- La2NiGaSi2 in Imm2: r²SCAN energy above the ground-state hull 43 meV atom⁻¹, cohesion energy 4.91 eV atom⁻¹, total DOS at the Fermi energy 0.49 per eV per atom, band-structure Sommerfeld coefficient γ_band 6.96 mJ/(mol K²), mass density 5.94 g/cm³
- Ni5Sn3Sr in Cmcm: r²SCAN energy above the ground-state hull 70 meV atom⁻¹, cohesion energy 4.10 eV atom⁻¹, total DOS at the Fermi energy 0.56 per eV per atom, band-structure Sommerfeld coefficient γ_band 11.88 mJ/(mol K²), mass density 7.61 g/cm³, energy of formation including the spin-orbit interaction -0.226 eV atom⁻¹
- HfMo6Ta5 in Immm: r²SCAN energy above the ground-state hull 36 meV atom⁻¹, cohesion energy 6.81 eV atom⁻¹, total DOS at the Fermi energy 0.84 per eV per atom, band-structure Sommerfeld coefficient γ_band 23.6 mJ/(mol K²), mass density 13.63 g/cm³, energy of formation including the spin-orbit interaction -0.157 eV atom⁻¹
- F6K3Zn in P2_1/c: r²SCAN energy above the ground-state hull 10 meV atom⁻¹, cohesion energy 3.55 eV atom⁻¹, total DOS at the Fermi energy 0.69 per eV per atom, band-structure Sommerfeld coefficient γ_band 16.2 mJ/(mol K²), mass density 3.03 g/cm³
- B3Ba4Cu4La4O18 in Pmm2: r²SCAN+U energy above the ground-state hull 79 meV atom⁻¹, total DOS at the Fermi energy 0.06 per eV per atom, band-structure Sommerfeld coefficient γ_band 5.0 mJ/(mol K²), mass density 5.87 g/cm³
- Mg2Rh2In in Immm: r²SCAN energy above the ground-state hull 114 meV atom⁻¹, cohesion energy 3.75 eV atom⁻¹, total DOS at the Fermi energy 0.30 per eV per atom, band-structure Sommerfeld coefficient γ_band 3.50 mJ/(mol K²), mass density 6.90 g/cm³
- Nb3Mo2Pd in P4/mmm: r²SCAN energy above the ground-state hull 66 meV atom⁻¹, cohesion energy 5.91 eV atom⁻¹, total DOS at the Fermi energy 0.89 per eV per atom, band-structure Sommerfeld coefficient γ_band 12.60 mJ/(mol K²), mass density 9.55 g/cm³
- MgFe6Ge6 in Immm: r²SCAN energy above the ground-state hull 29 meV atom⁻¹, cohesion energy 4.13 eV atom⁻¹, total DOS at the Fermi energy 0.27 per eV per atom, band-structure Sommerfeld coefficient γ_band 8.2 mJ/(mol K²), mass density 7.33 g/cm³ [expt.: MgFe6Ge6 (P6/mmm): density = 7.3 g/cm³]
- As2LiPdSr in I-4m2: r²SCAN energy above the ground-state hull 0.0 meV atom⁻¹, cohesion energy 3.60 eV atom⁻¹, total DOS at the Fermi energy 0.26 per eV per atom, band-structure Sommerfeld coefficient γ_band 3.10 mJ/(mol K²), mass density 5.92 g/cm³
- Ce3LaO4Se3 in Amm2: r²SCAN energy above the ground-state hull 44 meV atom⁻¹, cohesion energy 6.23 eV atom⁻¹, total DOS at the Fermi energy 0.19 per eV per atom, band-structure Sommerfeld coefficient γ_band 5.0 mJ/(mol K²), mass density 6.31 g/cm³
- Cu2Pd7Sr3 in R-3m: r²SCAN energy above the ground-state hull 0.0 meV atom⁻¹, cohesion energy 4.02 eV atom⁻¹, total DOS at the Fermi energy 0.35 per eV per atom, band-structure Sommerfeld coefficient γ_band 9.8 mJ/(mol K²), mass density 8.35 g/cm³
- Cl6I2Tl3W in P-1: r²SCAN+U+rVV10 energy above the ground-state hull 122 meV atom⁻¹, total DOS at the Fermi energy 0.03 per eV per atom, band-structure Sommerfeld coefficient γ_band 1.0 mJ/(mol K²), mass density 5.53 g/cm³
- Nb2NiS4Se in Cmcm: r²SCAN+rVV10 energy above the ground-state hull 65 meV atom⁻¹, cohesion energy 5.18 eV atom⁻¹, total DOS at the Fermi energy 0.21 per eV per atom, band-structure Sommerfeld coefficient γ_band 3.92 mJ/(mol K²), mass density 4.67 g/cm³
- TaW4 in I4/m: r²SCAN energy above the ground-state hull 3 meV atom⁻¹, cohesion energy 8.05 eV atom⁻¹, total DOS at the Fermi energy 0.35 per eV per atom, band-structure Sommerfeld coefficient γ_band 4.10 mJ/(mol K²), mass density 18.74 g/cm³, energy of formation including the spin-orbit interaction -0.080 eV atom⁻¹ [expt.: Ta0.20W0.80 (alloy, A2 (bcc), Im-3m): Sommerfeld coefficient = 0.88 mJ/(mol K²) (low-temperature calorimetry)]
- Cu4Si4Tb3 in Immm: r²SCAN energy above the ground-state hull 13 meV atom⁻¹, total DOS at the Fermi energy 0.20 per eV per atom, band-structure Sommerfeld coefficient γ_band 5.2 mJ/(mol K²), mass density 7.58 g/cm³
- CoFeGa2 in P4/mmm: r²SCAN energy above the ground-state hull 93 meV atom⁻¹, cohesion energy 3.86 eV atom⁻¹, total DOS at the Fermi energy 0.23 per eV per atom, band-structure Sommerfeld coefficient γ_band 2.20 mJ/(mol K²), mass density 8.63 g/cm³